Calculations on Sb2TeSe2 (R3m) with r2SCAN+rVV10 yield an entropy of lattice vibrations at 50 K of 41.0 J/(mol K), an entropy of lattice vibrations at 100 K of 101.0 J/(mol K), an entropy of lattice vibrations at 200 K of 179.0 J/(mol K), an entropy of lattice vibrations at 298 K of 227.0 J/(mol K), an entropy of lattice vibrations at 600 K of 313.0 J/(mol K) and an entropy of lattice vibrations at 1000 K of 376.5 J/(mol K). Calculations on A15 SnV3 (-1.5% uniaxial strain along [110]) with PBEsol+DMFT yield a γ of 20.844 mJ/(mol K²). Calculations on AuSr2Zn3 (No. 69) with r2SCAN yield an E_hull of 14 meV atom⁻¹, a crystal binding energy relative to isolated atoms of 2.33 eV per atom, a D(EF) of 0.59 per eV per atom, a bare electronic specific heat coefficient γ of 8.40 mJ/(mol K²), a crystal density of 6.28 g cm⁻³ and a formation energy per atom including spin-orbit coupling of -0.434 eV per atom. Calculations on 3R β-CuSCN (R3m) with r2SCAN yield a heat capacity at constant volume (50 K) of 22.0 J/(mol K), a heat capacity at constant volume (100 K) of 44.4 J/(mol K), a heat capacity at constant volume (200 K) of 67.2 J/(mol K), a heat capacity at constant volume (298 K) of 77.2 J/(mol K), a heat capacity at constant volume (600 K) of 88.4 J/(mol K) and a heat capacity at constant volume (1000 K) of 93.6 J/(mol K). With r2SCAN, we obtain for In2Mg4Pd (No. 65) an E_hull of 77 meV atom⁻¹, a crystal binding energy relative to isolated atoms of 2.50 eV per atom, a D(EF) of 0.28 per eV per atom, a bare electronic specific heat coefficient γ of 4.62 mJ/(mol K²) and a crystal density of 4.83 g cm⁻³. Calculations on CaMg6Zr (P4/mmm) with r2SCAN yield an E_hull of 66 meV atom⁻¹, a crystal binding energy relative to isolated atoms of 2.24 eV per atom, a D(EF) of 0.47 per eV per atom, a bare electronic specific heat coefficient γ of 8.80 mJ/(mol K²) and a crystal density of 2.37 g cm⁻³. Calculations on Fe2LaSn (No. 194) with PBEsol+DMFT yield a γ of 67.24 mJ/(mol K²). Calculations on AgGe3La2Zn4 (No. 115) with r2SCAN yield an E_hull of 26 meV atom⁻¹, a crystal binding energy relative to isolated atoms of 3.34 eV per atom, a D(EF) of 0.20 per eV per atom, a bare electronic specific heat coefficient γ of 4.7 mJ/(mol K²) and a crystal density of 7.27 g cm⁻³. Calculations on Y4Ga2O9 (P21/c) with r2SCAN yield an entropy of lattice vibrations at 50 K of 16 J/(mol K), an entropy of lattice vibrations at 100 K of 74 J/(mol K), an entropy of lattice vibrations at 200 K of 200 J/(mol K), an entropy of lattice vibrations at 298 K of 306 J/(mol K), an entropy of lattice vibrations at 600 K of 532 J/(mol K) and an entropy of lattice vibrations at 1000 K of 716 J/(mol K). With r2SCAN, we obtain for Al4CaPt (No. 63) an E_hull of 71 meV atom⁻¹, a crystal binding energy relative to isolated atoms of 4.35 eV per atom, a D(EF) of 0.28 per eV per atom, a bare electronic specific heat coefficient γ of 4.02 mJ/(mol K²), a crystal density of 5.08 g cm⁻³ and a formation energy per atom including spin-orbit coupling of -0.662 eV per atom. With PET-MAD, harmonic, at constant volume, on a structure that the potential relaxed and DFT didn't, we obtain for AuSrTa3 (No. 51) a constant-volume heat capacity CV at 298 K (MLIP, harmonic approximation) of 122.0 J/(mol K). With r2SCAN, we obtain for CuGa4Rh3 (No. 139) an E_hull of 63 meV atom⁻¹, a crystal binding energy relative to isolated atoms of 4.48 eV per atom, a D(EF) of 0.29 per eV per atom, a bare electronic specific heat coefficient γ of 5.44 mJ/(mol K²) and a crystal density of 9.94 g cm⁻³. Calculations on AlPS2Se2 (No. 1) with r2SCAN yield a softest optical mode frequency at q = 0 (negative if unstable) of 76.50 cm⁻¹, a directionally averaged linear coefficient of thermal expansion (CTE) at 300 K of 11.24 ppm/°C, a macroscopic Grüneisen parameter at 300 K of 0.548, a constant-pressure heat capacity (Cp) at 300 K of 129.90 J/(mol K) and an entropy at 298.15 K of 171.78 J/(mol K). Experiment gives SiZr (phase not stated) a linear thermal expansion coefficient of 8.3 10⁻⁶/K. With r2SCAN, we obtain for α-SiZr (No. 62) a softest optical mode frequency at q = 0 (negative if unstable) of 151.0 cm⁻¹, a directionally averaged linear coefficient of thermal expansion (CTE) at 300 K of 7.304 ppm/°C, a macroscopic Grüneisen parameter at 300 K of 1.575, a constant-pressure heat capacity (Cp) at 300 K of 44.50 J/(mol K) and an entropy at 298.15 K of 47.26 J/(mol K). Calculations on Bi12NiO20 (C2) with r2SCAN+U yield a heat capacity at constant volume (50 K) of 224 J/(mol K), a heat capacity at constant volume (100 K) of 403 J/(mol K), a heat capacity at constant volume (200 K) of 604 J/(mol K), a heat capacity at constant volume (298 K) of 700 J/(mol K), a heat capacity at constant volume (600 K) of 785 J/(mol K) and a heat capacity at constant volume (1000 K) of 808 J/(mol K). With r2SCAN, we obtain for TaNb3W2Mo6 (Immm) an E_hull of 51 meV atom⁻¹, a crystal binding energy relative to isolated atoms of 6.49 eV per atom, a D(EF) of 0.45 per eV per atom, a bare electronic specific heat coefficient γ of 12.8 mJ/(mol K²), a crystal density of 11.86 g cm⁻³ and a formation energy per atom including spin-orbit coupling of -0.076 eV per atom. Calculations on Cu2NiS4Si (No. 42) with r2SCAN yield an entropy of lattice vibrations at 50 K of 20.8 J/(mol K), an entropy of lattice vibrations at 100 K of 66.4 J/(mol K), an entropy of lattice vibrations at 200 K of 152.8 J/(mol K), an entropy of lattice vibrations at 298 K of 218.4 J/(mol K), an entropy of lattice vibrations at 600 K of 348.0 J/(mol K) and an entropy of lattice vibrations at 1000 K of 448.0 J/(mol K). Calculations on PdTe3Se2 (P2/m) with PBEsol+DMFT yield a γ of 4.248 mJ/(mol K²). Calculations on Ca2MgIn2 (C2/m) with r2SCAN yield an E_hull of 39 meV atom⁻¹, a crystal binding energy relative to isolated atoms of 2.58 eV per atom, a D(EF) of 0.52 per eV per atom, a bare electronic specific heat coefficient γ of 6.10 mJ/(mol K²) and a crystal density of 3.81 g cm⁻³. Calculations on Pd3V2 (No. 139) with r2SCAN yield an E_hull of 36 meV atom⁻¹, a crystal binding energy relative to isolated atoms of 4.59 eV per atom, a D(EF) of 1.06 per eV per atom, a bare electronic specific heat coefficient γ of 12.45 mJ/(mol K²) and a crystal density of 9.62 g cm⁻³. Calculations on Ga3Ir2Y2 (No. 12) with r2SCAN yield an E_hull of 39 meV atom⁻¹, a crystal binding energy relative to isolated atoms of 5.29 eV per atom, a D(EF) of 0.44 per eV per atom, a bare electronic specific heat coefficient γ of 7.35 mJ/(mol K²), a crystal density of 9.72 g cm⁻³ and a formation energy per atom including spin-orbit coupling of -0.849 eV per atom. Calculations on ordered Ta0.5Nb0.5As (No. 44) with PBEsol+DMFT yield a γ of 0.256 mJ/(mol K²). With r2SCAN+rVV10, we obtain for PtS8Sn3 (No. 166) a heat capacity at constant volume (50 K) of 56 J/(mol K), a heat capacity at constant volume (100 K) of 140 J/(mol K), a heat capacity at constant volume (200 K) of 236 J/(mol K), a heat capacity at constant volume (298 K) of 268 J/(mol K), a heat capacity at constant volume (600 K) of 292 J/(mol K) and a heat capacity at constant volume (1000 K) of 296 J/(mol K). With r2SCAN, we obtain for FeGe2Sc2 (No. 12) an E_hull of 38 meV atom⁻¹, a crystal binding energy relative to isolated atoms of 4.77 eV per atom, a D(EF) of 0.39 per eV per atom, a bare electronic specific heat coefficient γ of 4.65 mJ/(mol K²) and a crystal density of 5.53 g cm⁻³.